Calculated properties

At the EAM (force field) level, CuAl2-type Ta₂Ni in I4/mcm shows a unit cell volume (Z = 4) of 185.2 Å³.
At the DFT-PBEsol level, rock-salt CaSe shows a unit cell volume (Z = 4) of 202.0 Å³.
According to DFT (r2SCAN), Ge₅C₃ in Pm has a unit cell volume of 114.4 Å³, a number of formula units Z of 1 and a volume per atom of 14.30 Å³.
According to DFT-PBEsol, SnSeO₅ in C2/c has a unit cell volume (Z = 4) of 404.0 Å³.
According to rev-vdW-DF2, CsSnF₃ in R-3 has a unit cell volume (hexagonal axes) of 801.3 Å³ and a number of atoms in the cell of 30.
According to r²SCAN+D3(BJ), TaPt in P4/nmm has a unit cell volume of 65.95 Å³ and a number of atoms in the cell of 4.
According to PET-OMAD-S (machine-learned potential), InSb has a unit cell volume (Z = 4) of 276.8 Å³ and a volume per atom of 34.60 Å³.
At the RPBE level, PbTiO₂Se in P4/mmm shows a unit cell volume (5 atoms) of 87.60 Å³ and a volume per atom of 17.52 Å³.
At the DFT (r2SCAN) level, UO₃ in Pnma shows a unit cell volume of 290.2 Å³ and a number of formula units Z of 4.
According to hybrid DFT (HSE06), La₃BiO₆ in Ia-3 has a unit cell volume of 1437 Å³, a number of atoms in the cell of 80 and a volume per atom of 17.96 Å³.
At the DFT (r2SCAN) level, NbIrZn in Pnma shows a unit cell volume of 186.4 Å³, a number of formula units Z of 4 and a volume per atom of 15.53 Å³.
At the r²SCAN+rVV10 level, La6RhBi2 in P-62m shows a unit cell volume of 287.4 Å³, a number of formula units Z of 1 and a volume per atom of 31.93 Å³.
At the r²SCAN+U level, CaCoSi₄O₁₀ in Ccce shows a unit cell volume (128 atoms) of 1646 Å³ and a volume per atom of 12.86 Å³.
According to DFT (LDA), BAlN2 in R-3m has a unit cell volume (hexagonal axes, Z = 3) of 79.87 Å³.
At the DFT-PBEsol level, PbSb2O6 in P-31m shows a unit cell volume of 132.2 Å³ and a number of formula units Z of 1.
According to r²SCAN+U, ZnCoAs₂O₇ in P2₁/c has a unit cell volume of 536.4 Å³ and a number of atoms in the cell of 44.
According to SCAN, CdSc₃N in Pm-3m has a unit cell volume of 87.97 Å³ and a number of atoms in the cell of 5.
At the PET-OMat-S (machine-learned potential) level, Pb₂Cd₂SSe₃ in Pm shows a unit cell volume of 208.7 Å³ and a number of formula units Z of 1.
At the EAM (force field) level, CoCu3 in Pmm2 shows a unit cell volume (4 atoms) of 47.02 Å³.
At the PET-OMat-S (machine-learned potential) level, Cu2ZnSnSe3S in Cm shows a unit cell volume (16 atoms) of 366.9 Å³.
According to DFT-PBE, FeSi-type OsSi has a unit cell volume (8 atoms) of 110.1 Å³.
According to EAM (force field), Co₆Pd₂FeNi in Amm2 has a unit cell volume of 239.8 Å³, a number of atoms in the cell of 20 and a volume per atom of 11.99 Å³.
At the DFT (LDA) level, CuHg₂AlSe₄ in I-4 shows a unit cell volume (Z = 2) of 384.7 Å³.
According to r²SCAN+D3(BJ)-ATM, Ca₂Br₃F in Pn-3m has a unit cell volume (12 atoms) of 316.2 Å³.
According to r²SCAN+D3(BJ), Ta₂WNbSe₈ in P-6m2 has a unit cell volume (Z = 1) of 261.4 Å³.
According to hybrid DFT (HSE06), RbCrTeS in Cm has a unit cell volume (Z = 6) of 637.9 Å³.
According to MACE-MPA-0 (machine-learned potential), CTi₃O₈ in R3m has a unit cell volume (hexagonal axes) of 723.3 Å³ and a number of atoms in the cell of 36.
According to HSE06+D3, Ag₂InGaSe₄ in I-4 has a unit cell volume of 406.7 Å³ and a number of atoms in the cell of 16.
According to r²SCAN+rVV10, Tl₃HgSe₂ in C2/m has a unit cell volume of 685.2 Å³ and a number of atoms in the cell of 24.
According to Stillinger-Weber (force field), ZnS in P3m1 has a unit cell volume (Z = 16) of 632.0 Å³.
At the r²SCAN+U level, Rb4CoO4 in P42/nmc shows a unit cell volume (18 atoms) of 363.6 Å³ and a volume per atom of 20.20 Å³.
According to r²SCANh, α-LiGaO2 in R-3m has a unit cell volume (hexagonal axes) of 104.5 Å³ and a number of atoms in the cell of 12.